DFT results

When CaAg(SeO3)2 [C2/c] is calculated with r2SCAN meta-GGA, the Ag 4d electron count per atom (filled states) is 9.4, the occupied Ag 4d band centre relative to the VBM is -3.41 eV, the Se 4p electron count per atom (filled states) is 2.1, the occupied Se 4p band centre relative to the VBM is -5.20 eV, the O 2p electron count per atom (filled states) is 4.9 and the occupied O 2p band centre relative to the VBM is -3.07 eV.
We ran r2SCAN+rVV10 on cubic Cu(111) on an orthorhombic Cr$_3$C(010) substrate and found that its ideal work of separation is 4.38 J/m2, its shortest interatomic distance across the interface is 2.40 Å and its ΔΦ (Cu relative to Cr$_3$C) is 0.06 eV.
We ran r2SCAN meta-GGA on hexagonal NbRhZn [P$\bar{6}$2m, hexagonal] and found that its 450 nm reflectance is 53 %, its 550 nm reflectance is 58 %, its 633 nm reflectance is 59 % and its 650 nm reflectance is 59 %.
We ran r2SCAN+rVV10 on YbBr2 [Pbca] and found that its E above hull is 11 meV atom⁻¹, its cohesive energy of the solid is 3.91 eV atom⁻¹, its mass density is 6.44 g/cm3 and its E$_{form}$ (SOC) is -2.124 eV atom⁻¹.
When tetragonal Mn$_2$FeIr$_2$CoGa$_2$ [P$\bar{4}$m2, tetragonal] is calculated with DFT-LDA (remark: doubtful: it includes the strain energy of another functional's geometry), the E$_{form}$ is -0.13 eV atom⁻¹.
When Sr2CuZnO2Se2 [P3m1] is calculated with r2SCAN meta-GGA, the bare plasma frequency ω$_{pl}$ is 1.81 eV, the square root of the mean-square Fermi velocity is 2.84 ×10⁵ m/s, the figure of merit ρ$_{0λ}$ is 45.2 ×10⁻¹⁶ Ω m², the min. plasma freq. is 0.12 eV, the largest principal value of ω$_p$ is 2.21 eV and the ρλ along the most favorable axis is 30.2 ×10⁻¹⁶ Ω m².
When orthorhombic KLuBeSe$_3$ [Cmcm, orthorhombic] is calculated with r2SCAN+rVV10, the K 3p electron count per atom (filled states) is 6.0, the occupied K 3p band centre relative to the VBM is -13.41 eV, the Lu 5d electron count per atom (filled states) is 1.9, the Lu 4f electron count per atom (filled states) is 14, the occupied Lu 4f band centre relative to the VBM is -4.17 eV and the Se 4p electron count per atom (filled states) is 4.7.
As measured, Co3(AsO4)2 (P21/c) has a density of 5.2 g/cm³ (single crystal, X-ray density, X-ray diffraction). We ran r2SCAN+U on monoclinic Co$_3$(AsO$_4$)$_2$ [P2$_1$/c, monoclinic] and found that its E above hull is 10 meV atom⁻¹ and its mass density is 4.89 g/cm3.
When monoclinic InSbO$_4$ [P2$_1$/c, monoclinic] is calculated with r2SCAN meta-GGA, the V/N is 12.2 Å3/atom.
We ran r2SCAN meta-GGA on Mg2ZnMoO6 [R3] (remark: signs depend on the cell's orientation) and found that its Pockels tensor component r$_{33}$ (electronic part) is 0.27 pm/V, its Pockels tensor component r$_{13}$ (electronic part) is -1.66 pm/V, its Pockels tensor component r$_{51}$ (electronic part) is -1.95 pm/V, its Pockels tensor component r$_{11}$ (electronic part) is 0.33 pm/V, its Pockels tensor component r$_{22}$ (electronic part) is -0.69 pm/V and its Pockels tensor component r$_{41}$ (electronic part) is 0.00 pm/V.
When monoclinic BaGaN [C2/m, monoclinic] is calculated with r2SCAN meta-GGA, the elastic constant C$_{46}$ is -3.7 GPa.
When Ca3BiP [P4/mbm] is calculated with r2SCAN+rVV10, the Bi 6s electron count per atom (filled states) is 1.8, the occupied Bi 6s band centre relative to the VBM is -9.97 eV, the Bi 6p electron count per atom (filled states) is 4.9, the occupied Bi 6p band centre relative to the VBM is -1.37 eV, the P 3p electron count per atom (filled states) is 5.0 and the occupied P 3p band centre relative to the VBM is -2.07 eV.